Calculated properties

BiSn2Te (I41/amd, No. 141)
functional: r2SCAN+rVV10
electrons per atom (filled shells, Sn 5s): 1.7
band centre from the Fermi level (filled shells, Sn 5s): -6.60 eV
electrons per atom (filled shells, Sn 5p): 2.2
electrons per atom (filled shells, Bi 6s): 1.8
band centre from the Fermi level (filled shells, Bi 6s): -10.88 eV
electrons per atom (filled shells, Bi 6p): 3.2

Mn4Ru3Ga2 (P-1), (110) surface
functional: r²SCAN
surface energy: 2.03 J/m²